First-principles data

We ran DFT-PBE on Sc3Co2Ge2Si (No. 63) and found that its total spin moment per formula unit is 0.00 μB.

We ran DFT-r2SCAN on Y2CSe (No. 194) and found that its magnetic moment per formula unit is 0.00 μB.

When Y3TiO6 (No. 189) is calculated with HSE03 (remark: another spin order may be lower), the total magnetic moment is 0.93 μB per formula unit.

We ran DFT-r2SCAN on Co2PdPtNi5 (No. 1) (remark: another spin order may be lower) and found that its magnetic moment is 8.47 μB/formula unit.